Computed values

Within r²SCAN, triclinic As3Cl2LiO4 in #1 is found to have a net magnetic moment μ of 0.0 μB/atom.
Within r²SCAN+rVV10, orthorhombic BrNbO2 in #62 is found to have a net magnetic moment μ of 0.0 μB/atom.
Within r²SCAN, rhombohedral ordered Cs0.5Rb0.5AuH2 in #166 is found to have a net magnetic moment μ of 0.0 μB/atom.
orthorhombic Cs7Fe4Te8 in #35 was studied in PBE, where its net magnetic moment μ equals 0.1 μB/atom.
orthorhombic As4BaMn3Sr in #38 was studied in r²SCAN, where its net magnetic moment μ equals 0.0 μB/atom.
Within r²SCAN, cubic HgLi2Sn in #216 is found to have a net magnetic moment μ of 0.0 μB/atom.
triclinic F9SbXe in #1 was studied in r²SCAN, where its net magnetic moment μ equals 0.0 μB/atom.
NaRh6AlSi3 in P-6m2 was studied in r²SCAN, where its net magnetic moment μ equals 0.0 μB/atom.
Ba3SnN in P4/mmm was studied in r²SCAN (remark: the magnetic order is undecided), where its net magnetic moment μ equals 0.2 μB/atom.
monoclinic FMoNaO3 in #12 was studied in HSE06, where its net magnetic moment μ equals 0.0 μB/atom.
triclinic F3N3O2Zr4 in #1 was studied in r²SCAN+D4, where its net magnetic moment μ equals 0.0 μB/atom.
Within PBE, MgAgAs-type DyPdSb (remark: 4f moments left out) is found to have a net magnetic moment μ of 0.0 μB/atom.